First-principles data

## HfCo₃Al₂ in P4/mmm
r2SCAN meta-GGA results
unit cell volume: 77.94 Å³
number of atoms in the cell: 6

## VMoN₂ in P4/mmm
r2SCAN meta-GGA results
remark: doubtful
unit cell volume (4 atoms): 38.83 Å³

## PdSiS in Pca2₁
r²SCAN+rVV10 results
unit cell volume (Z = 4): 195.4 Å³

## tetragonal BaO₂
PET-OMAD-S (machine-learned potential) results
unit cell volume (Z = 2): 97.13 Å³
volume per atom: 16.19 Å³

## PtAu₂In in P4/mmm
r2SCAN meta-GGA results
unit cell volume: 70.02 Å³
number of atoms in the cell: 4

## ordered In₀.₈₇₅Ga₀.₁₂₅Se₀.₅S₀.₅ in P3m1
r²SCAN+D3(BJ) results
unit cell volume (16 atoms): 437.7 Å³

## YHSeS in Pm
r²SCAN+rVV10 results
unit cell volume: 182.7 Å³
number of formula units Z: 2
volume per atom: 22.84 Å³

## ScNi₂ in Fd3̄m
DFT-LDA results
unit cell volume: 304.6 Å³
number of formula units Z: 8
volume per atom: 12.69 Å³

## FeCrO3 in C2/m
HSE06 hybrid DFT results
unit cell volume: 214.8 Å³
number of formula units Z: 4
volume per atom: 10.74 Å³

## Ru₆Pt in R3̄m
r2SCAN meta-GGA results
unit cell volume (hexagonal axes, 21 atoms): 289.8 Å³

## Ba2GeSe4 in P21/m
DFT (PBEsol) results
unit cell volume (14 atoms): 419.6 Å³
volume per atom: 29.97 Å³

## LaTaO₄ in P4̄m2
DFT (PBEsol) results
unit cell volume: 73.80 Å³
number of atoms in the cell: 6

## Pd₂SbTe in P6̄m2
r2SCAN meta-GGA results
unit cell volume: 85.04 Å³
number of formula units Z: 1

## YCu₂As₂ in P3̄m1
HSE06 hybrid DFT results
unit cell volume (Z = 1): 93.77 Å³

## GeO2 in Ima2
DFT (PBEsol) results
unit cell volume: 461.0 Å³
number of atoms in the cell: 24

## V2GeN in P63/mmc
r2SCAN meta-GGA results
unit cell volume (Z = 2): 95.20 Å³